Computed values

formula; symmetry; system; observed; theory; remark; result
C₃₈H₃₀N₂O₂; P1̄, No. 2; -; -; r²SCAN+rVV10; -; "N quadrupolar coupling constant CQ (absolute value) 4.92 MHz; maximum nitrogen nuclear quadrupole resonance (NQR) frequency 4.06 MHz"
Mn₂Ir₆B; Fm3̄m, No. 225; -; -; r²SCAN; -; "mean atoms-in-molecules (AIM) charge on Mn 1.07 e; mean atoms-in-molecules (AIM) charge on Ir -0.41 e; mean atoms-in-molecules (AIM) charge on B 0.30 e"
Mg4Zn3CdSe8; C2; -; -; HSE; -; "shortest center-to-vertex distance in the Se coordination polyhedron 2.466 Å; longest center-to-vertex distance in the Se coordination polyhedron 2.637 Å"
LaScGe; P4/nmm; -; -; r²SCAN; -; average volume per atom 26.0 Å³ per atom
La2Mo2Ge2C; C2/m; -; -; r²SCAN; -; ΔEf -0.57 eV per atom
LuWO₄; P2/c, No. 13; -; -; r²SCAN+U; the crystal is unstable; O₂ release energy 5.86 eV per molecule
CaSnF₆; R3̄, No. 148; point defect O_F, Δμ at the growth limit of lowest defect ΔHf; -; r²SCAN with HSE06 band edges; -; energy of defect formation with the Fermi level at the gap centre 2.18 eV
Tl₂ScIO₈; Cmmm, No. 65; -; -; r²SCAN; -; "electron effective mass along [100] 0.25 m_0; electron effective mass along the c axis 0.27 m_0; electron effective mass along [010] 0.38 m_0"
AuVTe₄; P2/m, No. 10; -; -; r²SCAN+rVV10; -; "EFG Vzz (V) -6.37 ×10²¹ V/m²; ηQ(V) 0.32; V quadrupolar coupling constant CQ (absolute value) 8.00 MHz; maximum vanadium nuclear quadrupole resonance (NQR) frequency 1.70 MHz"
huntite-type NdFe₃(BO₃)₄; -; T = 600 K; -; r²SCAN+U; -; "phononic part of the thermal conductivity 2.1 W/(m K); kL (no isotope scattering) 2.1 W/(m K); lattice thermal conductivity at a grain size of 100 nm 2.0 W/(m K); lattice contribution to the thermal diffusivity 0.60 mm²/s; ρc_v 3.45 MJ/(m³ K); heat-capacity-weighted phonon–phonon linewidth in per cent of frequency 5.2"
CuY₂ScN; P4/mmm, No. 123; -; -; r²SCAN; -; "DOS within ~0.2 eV of EF 0.528 states/eV per atom; directionally averaged bare plasma frequency 2.596 eV; basal-plane Drude plasma energy ħω_p 2.253 eV; c-axis Drude plasma frequency 3.173 eV; direction-averaged resistivity scaling figure of merit (ρ0λ) 25.85 10⁻¹⁶ Ω m²; basal-plane resistivity scaling figure of merit (ρ0λ) 30.12 10⁻¹⁶ Ω m²"
bcc chromium(111) covered by rhombohedral arsenic(0001); -; -; -; r²SCAN+rVV10; -; "work per unit area to separate the interface into two free surfaces 2.81 J m-2; minimum interfacial distance 2.44 Å; ΔΦ (film relative to the substrate) 0.49 eV"
antiperovskite Sr3SbN; Pm-3m; temperature: 600, bands: hse06, carriers: holes, doping: 19; -; strained cells' levels (r²SCAN, without spin-orbit coupling); -; DP constant for holes 2.8 eV
CaSO₃; P2₁/c, No. 14; -; -; GGA-PBEsol; doubtful; hole effective mass mh* harmonically averaged over directions 3.526 m_0
LiMgYAg; Pmm2, No. 25; superlattice with a 2 + 2 repeat; -; GGA-PBEsol; doubtful: the cells may differ in a second way, such as a distortion that only some of them made, so their differences needn't come from the stated change; DOS within ~0.4 eV of EF 0.779 states/eV per atom
Li3Zr3Pd2PtGa3; Imm2; -; -; optB88-vdW; doubtful: it includes the strain energy of another functional's geometry; ΔEf -0.68 eV per atom
LaY4Se5; C2/m; -; -; r²SCAN; -; "average volume of lanthanum atoms by Bader partitioning 23.4 Å^3; average volume of yttrium atoms by Bader partitioning 16.3 Å^3; average volume of selenium atoms by Bader partitioning 31.8 Å^3"
anti-ThCr2Si2-type La₂BiO₂; -; point defect B_O, 25% B doping; -; r²SCAN+SOC; -; DOS within ~0.4 eV of EF 0.300 states/eV per atom
Ba₃LaHf₂O₉; P3̄m1, No. 164; -; -; HSE; -; largest sphere-integrated O moment magnitude 0.14 μB
Hf₃SiO₈; P4̄3m, No. 215; (111) surface plane; -; r²SCAN; -; γ_surf 1.49 J m-2
monoclinic hafnium trisulfide (001) covered by β-PbF₂(111), lattice match 2; -; -; -; r²SCAN+rVV10; -; "work per unit area to separate the interface into two free surfaces 0.327 J m-2; minimum interfacial distance 3.20 Å; interface dipole Δ 0.379 eV"
Ti₂VO₄; Fdd2, No. 43; T = 600 K; -; r²SCAN+U; -; "phonon frequency at 50% of cumulative κ_lat (grain size 100 nm) 106 1/cm; phonon frequency at 90% of cumulative κ_lat (grain size 100 nm) 274 1/cm"
CsSmGeS4; P212121; -; density 4.12 g/cm³ (orthorhombic, calculated from X-ray cell); r²SCAN+rVV10; 4f levels left out; "energy above the ground-state hull 0.0 meV/atom; crystal density 4.15 g/cm3"
Fe10O9F11; P1; -; -; r²SCAN+U; -; calculated VBM–CBM gap 1.18 eV
Ga₂Nb₃S₆; R32, No. 155; -; -; r²SCAN+rVV10; -; D(EF) 0.26 per eV per atom
Y₃MnO₆; Cmc2₁, No. 36; T = 600 K; -; r²SCAN+U; -; "κL ∥ a (within one 100 nm grain) 1.7 W/(m K); κL along b in a single 100 nm grain 1.6 W/(m K); κL along c in a single 100 nm grain 2.2 W/(m K)"
Ni₃CuGa₂; P3̄m1, No. 164; -; -; r²SCAN; -; "hyperbolic spectral bandwidth Δ(ħω) 0.00 eV; avg. Im ε_inter for λ from 800 to 2500 nm 16"
NaZnSb; P4/nmm, No. 129; -; -; r²SCAN; -; "elastic stiffness C11 77.7 GPa; elastic stiffness C12 13.8 GPa; elastic stiffness C13 19.0 GPa; elastic stiffness C33 54.0 GPa; elastic stiffness C44 11.9 GPa; elastic stiffness C66 7.9 GPa"
IrAgCu₃; Cm, No. 8; (001)-plane biaxial strain: +2.4%; -; r²SCAN; -; average volume per atom 13.7 Å³ per atom
NaSr₂AlP₃; C2/m, No. 12; -; -; HSE; -; "calculated Eg^dir 0.98 eV; calculated band gap with SOC 0.97 eV"
perrierite-type Sr₄Ti₅Si₄O₂₂; C2/m, No. 12; T = 600 K; -; r²SCAN; -; "median heat-carrier MFP 9.8 nm; median group velocity of heat-carrying phonons 3.1 km s⁻¹; median lifetime of heat-carrying phonons 2.6 ps"
molybdenum deposited on β-Ga₂O₃(001); -; -; -; r²SCAN with HSE06 band edges; this method failed its lab check; "φBn 0.47 eV; φBp 3.72 eV"